DFT results

Cs2Ni2Ge2O7 (space group P-31m); PBE+U; unit-cell volume (Z = 1) 180.2 Å³; volume per atom 13.86 Å³
BaSc2F8 (space group C2); PBE0; unit-cell volume 334.2 Å³; number of atoms in the cell 22; volume per atom 15.19 Å³
TaNbAsP (space group Imm2, No. 44); DFT (PBE); unit-cell volume 135.5 Å³; number of formula units Z 2
Pd2PtCo3O6 (space group C2/m, No. 12); PET-OMAD-S (machine-learned potential); unit-cell volume 241.4 Å³; number of atoms in the cell 24; volume per atom 10.06 Å³
CsAlSi (space group P-6m2); MS2; unit-cell volume 96.91 Å³; number of formula units Z 1; volume per atom 32.30 Å³
orpiment (As2S3) (space group P21/c); DFT-LDA (remark: doubtful: it relaxed to a cell whose proportions differ from the given one's by over 8%); unit-cell volume 410.1 Å³; number of atoms in the cell 20; volume per atom 20.51 Å³
NaMgI3 (space group C2/m, No. 12); r2SCAN meta-GGA; unit-cell volume 791.8 Å³; number of formula units Z 4
Na5I4Cl (space group I4/mmm, No. 139); r²SCAN+rVV10; unit-cell volume 616.0 Å³; number of formula units Z 2